We ran HSE06 on double perovskite Ba₂MnMoO₆ and found that its calculated smallest valence-to-conduction band separation at the same k-point is 2.27 eV.
We ran HSE06 on C₆H₄ClCu₂N₅ (Cc, no. 9) and found that its calculated smallest valence-to-conduction band separation at the same k-point is 2.55 eV and its calculated energy gap including spin-orbit interaction is 2.41 eV.
We ran HSE06 on F₉Ni₂Rb₃Sr (P3̄m1, no. 164) and found that its calculated smallest valence-to-conduction band separation at the same k-point is 6.52 eV.
We ran HSE06 on CaLaAgSe2S (Cmcm) and found that its calculated smallest valence-to-conduction band separation at the same k-point is 2.50 eV and its calculated energy gap including spin-orbit interaction is 2.16 eV.
When Cl₆HPuRb₂ (P1̄, no. 2) is calculated with HSE06, the calculated smallest valence-to-conduction band separation at the same k-point is 3.70 eV.
When ErH₅Ru (C2/m, no. 12) is calculated with r²SCAN (remark: 4f levels left out), the calculated smallest valence-to-conduction band separation at the same k-point is 1.24 eV.
When InIrRuTi (F4̄3m, no. 216) is calculated with HSE06, the calculated smallest valence-to-conduction band separation at the same k-point is 0.27 eV, the calculated energy gap including spin-orbit interaction is 0.26 eV and the calculated spin-orbit-corrected direct band-gap energy is 0.31 eV.
When K3SbO4 (P2/c) is calculated with HSE06, the calculated smallest valence-to-conduction band separation at the same k-point is 3.85 eV and the calculated energy gap including spin-orbit interaction is 3.73 eV.